Computed values

FeAlSn (I4mm, #107), (001) in-plane biaxial strain of +2.25% by PBEsol -> element-resolved orbital moment for the most magnetic element 0.045 Bohr magnetons, mean biaxial stress (tension positive) 3.236 GPa